First-principles data

| compound | space group | theory | remark | result | observed |
|---|---|---|---|---|---|
| monoclinic V6NaO15 | No. 8 | r²SCAN | the magnetic order is undecided | largest atomic magnetic moment 0.23 μ_B; saturation magnetization 0.04 T; Fermi-level spin polarization magnitude 100 %; magnetic energy difference ΔE = E_other − EFM (lowest-energy other order) 0.0 meV per magnetic atom | - |
| orthorhombic CoPr2C | No. 63 | r²SCAN | 4f moments left out; the magnetic order is undecided | largest atomic magnetic moment 1.50 μ_B; saturation magnetization 0.12 T; Fermi-level spin polarization magnitude 61 %; magnetic energy difference ΔE = E_other − EFM (lowest-energy other order) 0.0 meV per magnetic atom | - |
| LuScVFe3 | P213 | r²SCAN | - | largest atomic magnetic moment 2.61 μ_B; saturation magnetization 0.36 T; Fermi-level spin polarization magnitude 14 % | - |
| VSn4 | Cmmm | r²SCAN | - | largest atomic magnetic moment 2.17 μ_B; saturation magnetization 0.00 T; Fermi-level spin polarization magnitude 0.00 %; magnetic energy difference ΔE = E_other − EFM (lowest-energy other order) -170.2 meV per magnetic atom | - |
| Fe4O5 | Cmcm | r2SCAN+U | - | largest atomic magnetic moment 3.96 μ_B; saturation magnetization 0.00 T; magnetic energy difference ΔE = E_other − EFM (lowest-energy other order) -90 meV per magnetic atom | - |
| rhombohedral CoHfB2O6 | No. 148 | HSE | the magnetic order is undecided | largest atomic magnetic moment 2.67 μ_B; saturation magnetization 0.00 T; magnetic energy difference ΔE = E_other − EFM (lowest-energy other order) 0.0 meV per magnetic atom | - |
| hexagonal HfCoO3 | No. 185 | r2SCAN+U | the magnetic order is undecided | largest atomic magnetic moment 2.53 μ_B; saturation magnetization 0.20 T; magnetic energy difference ΔE = E_other − EFM (lowest-energy other order) -35 meV per magnetic atom | - |
| Li8LuScTi4Te13 | P3m1 | r²SCAN | the magnetic order is undecided | largest atomic magnetic moment 1.13 μ_B; Fermi-level spin polarization magnitude 96 % | - |
| beta-ZnNi | No. 221 | r²SCAN | the magnetic order is undecided | largest atomic magnetic moment 0.21 μ_B; saturation magnetization 0.10 T; Fermi-level spin polarization magnitude 11 %; magnetic energy difference ΔE = E_other − EFM (lowest-energy other order) 4 meV per magnetic atom | - |
| cubic Al2IrFe | No. 225 | r²SCAN | - | largest atomic magnetic moment 1.34 μ_B; saturation magnetization 0.03 T; Fermi-level spin polarization magnitude 37 %; magnetic energy difference ΔE = E_other − EFM (lowest-energy other order) -55 meV per magnetic atom | - |
| tetragonal Mn2Sr2OSe2F2 | No. 139 | r²SCAN | - | largest atomic magnetic moment 3.94 μ_B; saturation magnetization 0.00 T; magnetic energy difference ΔE = E_other − EFM (lowest-energy other order) -159 meV per magnetic atom | - |
| tetragonal Ti2Ge | No. 139 | r²SCAN | - | largest atomic magnetic moment 0.59 μ_B; saturation magnetization 0.00 T; Fermi-level spin polarization magnitude 0.00 %; magnetic energy difference ΔE = E_other − EFM (lowest-energy other order) -10.2 meV per magnetic atom | - |
| orthorhombic Fe11YSi | No. 44 | r²SCAN | - | largest atomic magnetic moment 2.94 μ_B; saturation magnetization 1.88 T; Fermi-level spin polarization magnitude 45 %; magnetic energy difference ΔE = E_other − EFM (lowest-energy other order) 80 meV per magnetic atom | - |
| triclinic In12ZnEuSe7S7 | No. 1 | r2SCAN+rVV10 | the magnetic order is undecided | largest atomic magnetic moment 6.84 μ_B; saturation magnetization 0.10 T; magnetic energy difference ΔE = E_other − EFM (lowest-energy other order) 0.0 meV per magnetic atom | - |
| monoclinic RuCu5O4 | No. 12 | r²SCAN | the magnetic order is undecided | largest atomic magnetic moment 0.71 μ_B; saturation magnetization 0.00 T; Fermi-level spin polarization magnitude 0.00 %; magnetic energy difference ΔE = E_other − EFM (lowest-energy other order) 0.0 meV per magnetic atom | - |
| SrMgCoN2 | C2/m | r²SCAN | - | largest atomic magnetic moment 1.62 μ_B; saturation magnetization 0.00 T; magnetic energy difference ΔE = E_other − EFM (lowest-energy other order) -151 meV per magnetic atom | - |
| monoclinic Fe2HfLa | No. 11 | r²SCAN | the magnetic order is undecided | largest atomic magnetic moment 2.58 μ_B; saturation magnetization 0.00 T; Fermi-level spin polarization magnitude 0.00 %; magnetic energy difference ΔE = E_other − EFM (lowest-energy other order) -3 meV per magnetic atom | - |
| orthorhombic Co2La2O5 | No. 62 | r2SCAN+U | - | largest atomic magnetic moment 2.51 μ_B; saturation magnetization 0.00 T; magnetic energy difference ΔE = E_other − EFM (lowest-energy other order) -56 meV per magnetic atom | - |
| monoclinic WRh2O7 | No. 14 | r2SCAN+rVV10 | - | largest atomic magnetic moment 0.37 μ_B; saturation magnetization 0.00 T; Fermi-level spin polarization magnitude 0.00 %; magnetic energy difference ΔE = E_other − EFM (lowest-energy other order) -13 meV per magnetic atom | - |
| Ag3NiCoMnO6 | C2 | r2SCAN+U | - | largest atomic magnetic moment 2.72 μ_B; saturation magnetization 0.00 T; magnetic energy difference ΔE = E_other − EFM (lowest-energy other order) -8 meV per magnetic atom | - |
| VTe5 | Cmcm | r2SCAN+rVV10 | - | largest atomic magnetic moment 1.61 μ_B; saturation magnetization 0.00 T; Fermi-level spin polarization magnitude 0.00 %; magnetic energy difference ΔE = E_other − EFM (lowest-energy other order) -10 meV per magnetic atom | - |
| cubic AlFe7 | No. 229 | r²SCAN | - | largest atomic magnetic moment 2.75 μ_B; saturation magnetization 2.19 T; Fermi-level spin polarization magnitude 18 %; magnetic energy difference ΔE = E_other − EFM (lowest-energy other order) 156 meV per magnetic atom | - |
| orthorhombic CuO | No. 55 | r2SCAN+U | - | largest atomic magnetic moment 0.64 μ_B; saturation magnetization 0.00 T; magnetic energy difference ΔE = E_other − EFM (lowest-energy other order) -48 meV per magnetic atom | CuO (C2/c): ordered moment 0.65 μB (for Cu) |
| trigonal Th5YN4 | No. 164 | r²SCAN | - | largest atomic magnetic moment 0.24 μ_B; saturation magnetization 0.00 T; Fermi-level spin polarization magnitude 0.00 %; magnetic energy difference ΔE = E_other − EFM (lowest-energy other order) -26 meV per magnetic atom | - |
| monoclinic Al4Pd2Ni13Ta | No. 12 | r²SCAN | - | largest atomic magnetic moment 0.33 μ_B; saturation magnetization 0.12 T; Fermi-level spin polarization magnitude 74 %; magnetic energy difference ΔE = E_other − EFM (lowest-energy other order) 8 meV per magnetic atom | - |
| tetragonal Ti2SrAs2O | No. 123 | r²SCAN | - | largest atomic magnetic moment 0.37 μ_B; saturation magnetization 0.00 T; Fermi-level spin polarization magnitude 0.00 %; magnetic energy difference ΔE = E_other − EFM (lowest-energy other order) -16 meV per magnetic atom | - |
| monoclinic VMg5O6 | No. 12 | r2SCAN+U | - | largest atomic magnetic moment 2.19 μ_B; saturation magnetization 0.00 T; magnetic energy difference ΔE = E_other − EFM (lowest-energy other order) -213 meV per magnetic atom | - |
| LaAuRuO4 | P2/c | r²SCAN | - | largest atomic magnetic moment 1.00 μ_B; saturation magnetization 0.00 T; Fermi-level spin polarization magnitude 0.00 %; magnetic energy difference ΔE = E_other − EFM (lowest-energy other order) -66 meV per magnetic atom | - |
| orthorhombic NiSbAsO4 | No. 26 | r2SCAN+U | - | largest atomic magnetic moment 1.69 μ_B; saturation magnetization 0.00 T; magnetic energy difference ΔE = E_other − EFM (lowest-energy other order) -7 meV per magnetic atom | - |
| CoMoN2 | P63/mmc | r²SCAN | the magnetic order is undecided | largest atomic magnetic moment 2.37 μ_B; Fermi-level spin polarization magnitude 0.00 % | - |
| orthorhombic Ti2Mn3CdO8 | No. 44 | r2SCAN+U | - | largest atomic magnetic moment 4.15 μ_B; saturation magnetization 0.00 T; magnetic energy difference ΔE = E_other − EFM (lowest-energy other order) -30.3 meV per magnetic atom | - |
| BaY3Si2 | Imm2 | r²SCAN | the magnetic order is undecided | largest atomic magnetic moment 0.33 μ_B; saturation magnetization 0.07 T; Fermi-level spin polarization magnitude 21 % | - |